compound & symmetry & theory & result \\
\hline
MgRh2PtB & P4/mmm & r2SCAN meta-GGA & electric field gradient (EFG) V$_{zz}$ at magnesium nuclei -0.10 ×10²¹ V/m²; quadrupole asymmetry parameter for magnesium 0.00; magnitude of e²qQ/h at the Mg site 0.475 MHz; highest Mg NQR frequency 0.143 MHz; electric field gradient (EFG) V$_{zz}$ at rhodium nuclei 3.64 ×10²¹ V/m² \\
Mn$_2$YLaSi$_2$ & P4mm, no. 99 & r2SCAN meta-GGA & electric field gradient (EFG) V$_{zz}$ at lanthanum nuclei 1.75 ×10²¹ V/m²; quadrupole asymmetry parameter for lanthanum 0.00; magnitude of e²qQ/h at the La site 8.74 MHz; highest La NQR frequency 1.87 MHz; electric field gradient (EFG) V$_{zz}$ at yttrium nuclei 1.98 ×10²¹ V/m²; quadrupole asymmetry parameter for yttrium 0.00 \\
Bi$_5$SnCa$_8$ & I$\bar{4}$, no. 82 & r2SCAN+rVV10 & electric field gradient (EFG) V$_{zz}$ at tin nuclei 3.82 ×10²¹ V/m²; quadrupole asymmetry parameter for tin 0.00 \\
In$_2$Sr$_5$Ge & I4/mcm, no. 140 & r2SCAN meta-GGA & electric field gradient (EFG) V$_{zz}$ at indium nuclei -6.95 ×10²¹ V/m²; quadrupole asymmetry parameter for indium 0.52; magnitude of e²qQ/h at the In site 130 MHz; highest In NQR frequency 21.1 MHz; electric field gradient (EFG) V$_{zz}$ at germanium nuclei 1.42 ×10²¹ V/m²; quadrupole asymmetry parameter for germanium 0.00 \\
neodymium hydroxide (Nd(OH)$_3$) & P6$_3$/m, no. 176 & r2SCAN meta-GGA & electric field gradient (EFG) V$_{zz}$ at oxygen nuclei 13.0 ×10²¹ V/m²; quadrupole asymmetry parameter for oxygen 0.05; magnitude of e²qQ/h at the O site 8.06 MHz; highest O NQR frequency 2.42 MHz; electric field gradient (EFG) V$_{zz}$ at hydrogen nuclei 4.56 ×10²¹ V/m²; quadrupole asymmetry parameter for hydrogen 0.01 \\
MnCaTeO$_6$ & P$\bar{3}$1c, no. 163 & r2SCAN+U & electric field gradient (EFG) V$_{zz}$ at calcium nuclei -1.64 ×10²¹ V/m²; quadrupole asymmetry parameter for calcium 0.00; magnitude of e²qQ/h at the Ca site 1.62 MHz; highest Ca NQR frequency 0.346 MHz; electric field gradient (EFG) V$_{zz}$ at manganese nuclei 0.79 ×10²¹ V/m²; quadrupole asymmetry parameter for manganese 0.00 \\
CoAgTeO$_6$ & Cc, no. 9 & r2SCAN+U & electric field gradient (EFG) V$_{zz}$ at silver nuclei -12.3 ×10²¹ V/m²; quadrupole asymmetry parameter for silver 0.18; electric field gradient (EFG) V$_{zz}$ at cobalt nuclei -14.9 ×10²¹ V/m²; quadrupole asymmetry parameter for cobalt 0.06; magnitude of e²qQ/h at the Co site 151 MHz; highest Co NQR frequency 32.4 MHz \\
Sn$_2$Pt$_3$Ge$_2$ & C2/m, no. 12 & r2SCAN meta-GGA & electric field gradient (EFG) V$_{zz}$ at tin nuclei -5.34 ×10²¹ V/m²; quadrupole asymmetry parameter for tin 0.01; electric field gradient (EFG) V$_{zz}$ at germanium nuclei -5.99 ×10²¹ V/m²; quadrupole asymmetry parameter for germanium 0.43; magnitude of e²qQ/h at the Ge site 28.4 MHz; highest Ge NQR frequency 4.66 MHz \\
In$_3$Cu$_2$RhMg$_3$ & P$\bar{6}$2m, no. 189 & r2SCAN meta-GGA & electric field gradient (EFG) V$_{zz}$ at magnesium nuclei -1.12 ×10²¹ V/m²; quadrupole asymmetry parameter for magnesium 0.90; magnitude of e²qQ/h at the Mg site 5.38 MHz; highest Mg NQR frequency 1.45 MHz; electric field gradient (EFG) V$_{zz}$ at copper nuclei 0.65 ×10²¹ V/m²; quadrupole asymmetry parameter for copper 0.00 \\
Ru$_5$Nb$_2$Ge & Pbam, no. 55 & r2SCAN meta-GGA & electric field gradient (EFG) V$_{zz}$ at niobium nuclei -2.18 ×10²¹ V/m²; quadrupole asymmetry parameter for niobium 0.77; magnitude of e²qQ/h at the Nb site 16.9 MHz; highest Nb NQR frequency 2.67 MHz; electric field gradient (EFG) V$_{zz}$ at germanium nuclei 5.81 ×10²¹ V/m²; quadrupole asymmetry parameter for germanium 0.89 \\
BaMg2O3 & Immm & r2SCAN meta-GGA & electric field gradient (EFG) V$_{zz}$ at barium nuclei 13.2 ×10²¹ V/m²; quadrupole asymmetry parameter for barium 0.14; magnitude of e²qQ/h at the Ba site 75.0 MHz; highest Ba NQR frequency 37.6 MHz; electric field gradient (EFG) V$_{zz}$ at magnesium nuclei -0.24 ×10²¹ V/m²; quadrupole asymmetry parameter for magnesium 0.43 \\
MnCr2Se2S2 & F-43m & r2SCAN meta-GGA & electric field gradient (EFG) V$_{zz}$ at chromium nuclei -0.84 ×10²¹ V/m²; quadrupole asymmetry parameter for chromium 0.00; magnitude of e²qQ/h at the Cr site 3.06 MHz; highest Cr NQR frequency 1.53 MHz; electric field gradient (EFG) V$_{zz}$ at selenium nuclei 0.168 ×10²¹ V/m²; quadrupole asymmetry parameter for selenium 0.00 \\
Ba5InSi2 & I4/mcm & r2SCAN meta-GGA & electric field gradient (EFG) V$_{zz}$ at indium nuclei -9.55 ×10²¹ V/m²; quadrupole asymmetry parameter for indium 0.00; magnitude of e²qQ/h at the In site 178 MHz; highest In NQR frequency 29.7 MHz; electric field gradient (EFG) V$_{zz}$ at silicon nuclei 2.19 ×10²¹ V/m²; quadrupole asymmetry parameter for silicon 0.11 \\
Li3PaS4 & P2/c & r2SCAN meta-GGA & electric field gradient (EFG) V$_{zz}$ at protactinium nuclei 6.16 ×10²¹ V/m²; quadrupole asymmetry parameter for protactinium 0.81 \\
NbTa$_5$ & Cmmm, no. 65 & r2SCAN meta-GGA & electric field gradient (EFG) V$_{zz}$ at niobium nuclei 0.77 ×10²¹ V/m²; quadrupole asymmetry parameter for niobium 0.10; magnitude of e²qQ/h at the Nb site 5.98 MHz; highest Nb NQR frequency 0.996 MHz \\
BiPdY$_4$ & P2$_1$/m, no. 11 & r2SCAN meta-GGA & electric field gradient (EFG) V$_{zz}$ at palladium nuclei 15.9 ×10²¹ V/m²; quadrupole asymmetry parameter for palladium 0.78; magnitude of e²qQ/h at the Pd site 253 MHz; highest Pd NQR frequency 69.4 MHz; electric field gradient (EFG) V$_{zz}$ at bismuth nuclei -20.5 ×10²¹ V/m²; quadrupole asymmetry parameter for bismuth 0.01 \\
GaAuMgCa & C2/m, no. 12 & r2SCAN meta-GGA & electric field gradient (EFG) V$_{zz}$ at calcium nuclei 2.36 ×10²¹ V/m²; quadrupole asymmetry parameter for calcium 0.42; magnitude of e²qQ/h at the Ca site 2.33 MHz; highest Ca NQR frequency 0.490 MHz; electric field gradient (EFG) V$_{zz}$ at magnesium nuclei 1.50 ×10²¹ V/m²; quadrupole asymmetry parameter for magnesium 1 \\
CuYO$_3$ & Pnma, no. 62 & r2SCAN meta-GGA & electric field gradient (EFG) V$_{zz}$ at yttrium nuclei 4.72 ×10²¹ V/m²; quadrupole asymmetry parameter for yttrium 0.87; electric field gradient (EFG) V$_{zz}$ at copper nuclei -14.2 ×10²¹ V/m²; quadrupole asymmetry parameter for copper 0.06; magnitude of e²qQ/h at the Cu site 75.5 MHz; highest Cu NQR frequency 37.8 MHz \\
Zn$_2$CaBaSi$_2$ & P$\bar{3}$m1, no. 164 & r2SCAN meta-GGA & electric field gradient (EFG) V$_{zz}$ at barium nuclei -7.53 ×10²¹ V/m²; quadrupole asymmetry parameter for barium 0.00; magnitude of e²qQ/h at the Ba site 43.0 MHz; highest Ba NQR frequency 21.5 MHz; electric field gradient (EFG) V$_{zz}$ at calcium nuclei -0.08 ×10²¹ V/m²; quadrupole asymmetry parameter for calcium 0.00 \\
Al$_2$Ir$_2$Co$_2$MnZr & P$\bar{4}$m2, no. 115 & r2SCAN meta-GGA & electric field gradient (EFG) V$_{zz}$ at zirconium nuclei 0.76 ×10²¹ V/m²; quadrupole asymmetry parameter for zirconium 0.00; magnitude of e²qQ/h at the Zr site 3.22 MHz; highest Zr NQR frequency 0.966 MHz; quadrupole asymmetry parameter for manganese 0.00 \\
orthorhombic BaNd$_2$NiO$_5$ & Immm, no. 71 & r2SCAN+U & electric field gradient (EFG) V$_{zz}$ at barium nuclei 9.86 ×10²¹ V/m²; quadrupole asymmetry parameter for barium 0.91; magnitude of e²qQ/h at the Ba site 56.3 MHz; highest Ba NQR frequency 31.8 MHz; electric field gradient (EFG) V$_{zz}$ at nickel nuclei -12.1 ×10²¹ V/m²; quadrupole asymmetry parameter for nickel 0.06 \\
Gd2Rh5B4 & Fmmm & r2SCAN meta-GGA & electric field gradient (EFG) V$_{zz}$ at gadolinium nuclei 16.8 ×10²¹ V/m²; quadrupole asymmetry parameter for gadolinium 0.79; magnitude of e²qQ/h at the Gd site 517 MHz; highest Gd NQR frequency 284 MHz; electric field gradient (EFG) V$_{zz}$ at boron nuclei 0.70 ×10²¹ V/m²; quadrupole asymmetry parameter for boron 0.75 \\
GaIn$_2$RbI$_8$ & P$\bar{3}$, no. 147 & r2SCAN+rVV10 & electric field gradient (EFG) V$_{zz}$ at rubidium nuclei 0.077 ×10²¹ V/m²; quadrupole asymmetry parameter for rubidium 0.00; magnitude of e²qQ/h at the Rb site 0.248 MHz; highest Rb NQR frequency 0.124 MHz; electric field gradient (EFG) V$_{zz}$ at indium nuclei -0.62 ×10²¹ V/m²; quadrupole asymmetry parameter for indium 0.00 \\
Co$_2$CaGeN & Cmcm, no. 63 & r2SCAN meta-GGA & electric field gradient (EFG) V$_{zz}$ at calcium nuclei -1.29 ×10²¹ V/m²; quadrupole asymmetry parameter for calcium 0.68; magnitude of e²qQ/h at the Ca site 1.27 MHz; highest Ca NQR frequency 0.259 MHz; electric field gradient (EFG) V$_{zz}$ at cobalt nuclei 5.67 ×10²¹ V/m²; quadrupole asymmetry parameter for cobalt 0.27 \\
Nb2RhCu & P4/mmm & r2SCAN meta-GGA & electric field gradient (EFG) V$_{zz}$ at copper nuclei -0.90 ×10²¹ V/m²; quadrupole asymmetry parameter for copper 0.00; magnitude of e²qQ/h at the Cu site 4.79 MHz; highest Cu NQR frequency 2.39 MHz \\
GaIrV & P$\bar{6}$2m, no. 189 & r2SCAN meta-GGA & electric field gradient (EFG) V$_{zz}$ at vanadium nuclei 5.10 ×10²¹ V/m²; quadrupole asymmetry parameter for vanadium 0.33; magnitude of e²qQ/h at the V site 6.42 MHz; highest V NQR frequency 1.36 MHz; electric field gradient (EFG) V$_{zz}$ at gallium nuclei 8.56 ×10²¹ V/m²; quadrupole asymmetry parameter for gallium 0.10 \\
Pd$_3$NiTiZr$_2$As$_4$ & Pm, no. 6 & r2SCAN meta-GGA & electric field gradient (EFG) V$_{zz}$ at titanium nuclei 3.09 ×10²¹ V/m²; quadrupole asymmetry parameter for titanium 0.91; magnitude of e²qQ/h at the Ti site 18.5 MHz; highest Ti NQR frequency 3.61 MHz; electric field gradient (EFG) V$_{zz}$ at nickel nuclei -2.48 ×10²¹ V/m²; quadrupole asymmetry parameter for nickel 0.40 \\
AgZr$_6$O & P$\bar{1}$, no. 2 & r2SCAN meta-GGA & electric field gradient (EFG) V$_{zz}$ at silver nuclei 5.91 ×10²¹ V/m²; quadrupole asymmetry parameter for silver 0.27; electric field gradient (EFG) V$_{zz}$ at oxygen nuclei 1.43 ×10²¹ V/m²; quadrupole asymmetry parameter for oxygen 0.93; magnitude of e²qQ/h at the O site 0.886 MHz; highest O NQR frequency 0.237 MHz \\
AlNb$_6$Ti$_8$ & R$\bar{3}$, no. 148 & r2SCAN meta-GGA & electric field gradient (EFG) V$_{zz}$ at niobium nuclei 10.4 ×10²¹ V/m²; quadrupole asymmetry parameter for niobium 0.45; magnitude of e²qQ/h at the Nb site 80.7 MHz; highest Nb NQR frequency 13.2 MHz; electric field gradient (EFG) V$_{zz}$ at aluminum nuclei -0.78 ×10²¹ V/m²; quadrupole asymmetry parameter for aluminum 0.00 \\
Rh$_4$LaB$_4$ & P4$_2$/n, no. 86 & r2SCAN meta-GGA & electric field gradient (EFG) V$_{zz}$ at lanthanum nuclei 15.5 ×10²¹ V/m²; quadrupole asymmetry parameter for lanthanum 0.00; magnitude of e²qQ/h at the La site 77.2 MHz; highest La NQR frequency 16.5 MHz; electric field gradient (EFG) V$_{zz}$ at rhodium nuclei 3.23 ×10²¹ V/m²; quadrupole asymmetry parameter for rhodium 0.97 \\
Sn$_2$Ba & P$\bar{3}$m1, no. 164 & r2SCAN meta-GGA & electric field gradient (EFG) V$_{zz}$ at barium nuclei 3.32 ×10²¹ V/m²; quadrupole asymmetry parameter for barium 0.00; magnitude of e²qQ/h at the Ba site 18.9 MHz; highest Ba NQR frequency 9.47 MHz; electric field gradient (EFG) V$_{zz}$ at tin nuclei -8.79 ×10²¹ V/m²; quadrupole asymmetry parameter for tin 0.00 \\
PuSr$_2$KO$_6$ & P2$_1$/c, no. 14 & r2SCAN+U & electric field gradient (EFG) V$_{zz}$ at potassium nuclei -2.72 ×10²¹ V/m²; quadrupole asymmetry parameter for potassium 0.16; magnitude of e²qQ/h at the K site 3.96 MHz; highest K NQR frequency 1.99 MHz; electric field gradient (EFG) V$_{zz}$ at strontium nuclei 6.91 ×10²¹ V/m²; quadrupole asymmetry parameter for strontium 0.81 \\